Simulation summary

formula; symmetry; theory; result
BaAg2SiTe3S; Cm; r2SCAN+rVV10 shifted to the HSE06 gap; "calculated onset–gap separation (E_onset − E_gap) 0.99 eV; photon energy hν at the 10 per micron onset of direct absorption 2.81 eV; absorption coefficient at 589 nm from direct transitions 0.44 per μm; ideal solar cell efficiency for a 0.5 μm thick absorber with direct absorption only 10.8 %"
Rb2K2HgAs2; R-3m; r2SCAN+rVV10 shifted to the HSE06 gap; "calculated onset–gap separation (E_onset − E_gap) 0.77 eV; photon energy hν at the 10 per micron onset of direct absorption 2.51 eV; absorption coefficient at 589 nm from direct transitions 1.0 per μm; ideal solar cell efficiency for a 0.5 μm thick absorber with direct absorption only 15.6 %"
Cs2KHTe; P4/mmm; r2SCAN+rVV10 shifted to the HSE06 gap; "calculated onset–gap separation (E_onset − E_gap) 0.50 eV; photon energy hν at the 10 per micron onset of direct absorption 3.62 eV; absorption coefficient at 589 nm from direct transitions 0.00 per μm; ideal solar cell efficiency for a 0.5 μm thick absorber with direct absorption only 4.7 %"
GeSi15; P1; r2SCAN shifted to the HSE06 gap; "calculated onset–gap separation (E_onset − E_gap) 1.85 eV; photon energy hν at the 10 per micron onset of direct absorption 3.19 eV; absorption coefficient at 589 nm from direct transitions 0.073 per μm; ideal solar cell efficiency for a 0.5 μm thick absorber with direct absorption only 3.3 %"
HfSnS4; P2/m; r2SCAN+rVV10 shifted to the HSE06 gap; "calculated onset–gap separation (E_onset − E_gap) 1.03 eV; photon energy hν at the 10 per micron onset of direct absorption 2.59 eV; absorption coefficient at 589 nm from direct transitions 5.1 per μm; ideal solar cell efficiency for a 0.5 μm thick absorber with direct absorption only 9.6 %"
Rb3ZrS3; C2/m; r2SCAN+rVV10 shifted to the HSE06 gap; "calculated onset–gap separation (E_onset − E_gap) 0.22 eV; absorption coefficient at 589 nm from direct transitions 3.9 per μm; ideal solar cell efficiency for a 0.5 μm thick absorber with direct absorption only 22.9 %"
CsTlPbS2; C2/m; r2SCAN+rVV10 shifted to the HSE06 gap; "calculated onset–gap separation (E_onset − E_gap) 0.70 eV; photon energy hν at the 10 per micron onset of direct absorption 2.69 eV; absorption coefficient at 589 nm from direct transitions 0.00 per μm; ideal solar cell efficiency for a 0.5 μm thick absorber with direct absorption only 8.9 %"
Rb2Y2TiSe6; C2/m; r2SCAN+rVV10 shifted to the HSE06 gap; "calculated onset–gap separation (E_onset − E_gap) 0.28 eV; photon energy hν at the 10 per micron onset of direct absorption 2.10 eV; absorption coefficient at 589 nm from direct transitions 10 per μm; ideal solar cell efficiency for a 0.5 μm thick absorber with direct absorption only 19.9 %"